Simulation summary

When the (110) surface plane of thortveitite-type Y2Si2O7 (film thickness 5.4 Å) is calculated with DFT (PBEsol), the surface electron affinity is 2.5 eV.
We ran DFT (PBEsol) on the (11-20) surface of KScO2 in R-3m (4.8 Å film) and found that its surface electron affinity is 1.4 eV.
We ran HSE06@PBE on a sheet of BiSbTe3 in P2/m (1 layer) and found that its surface electron affinity is 4.1 eV.
Experimentally, Al2O3 (phase not stated) has a surface electron affinity of 1.92 eV. When the (100) surface plane of theta-Al2O3 in C2/m (film thickness 11.6 Å) is calculated with DFT (PBE), the surface electron affinity is 2.7 eV.